Simulation summary

cubic CsBr(110) covered by hexagonal Cd(0001) by r2SCAN+rVV10 → closest atomic contact across the interface 3.06 Å, interface dipole 0.93 eV
tetragonal SrTiN2(001) covered by tetragonal WO3(001) by r2SCAN+rVV10 → closest atomic contact across the interface 2.46 Å